When Cs₄H₄SeO₁₆S₃ (P1, no. 1) is calculated with r2SCAN, the DOS effective mass md* of the conduction band is 1.2 m_e, the conduction-band effective DOS at 300 K is 3.2e+19 cm⁻³, the energy separation to the next conduction band is 1.70 eV, the effective mass of holes is 45 m_e, the m*_DOS,h is 17 m_e and the hole effective density of states (Nv) at 300 K is 1.8e+21 cm⁻³.